Calculated properties

r2SCAN+rVV10 gives monoclinic RbCuZrTe3 in P21/m a cell volume V of 373.9 Å³, a number of formula units Z of 2 and a volume per atom of 31.16 Å³. r2SCAN meta-GGA gives YNiSiN in P4/nmm a unit cell volume of 108.2 Å³ and a number of formula units Z of 2. r2SCAN meta-GGA gives MnK$_{2}$CsH$_{6}$ in I4/mmm, tetragonal a cell volume of 317.4 Å³ and a number of formula units Z of 2. DFT-LDA gives PtZr$_{2}$S$_{2}$Se$_{4}$ in P3m1, trigonal a volume of the unit cell (9 atoms) of 192.9 Å³ and a volume per atom of 21.43 Å³.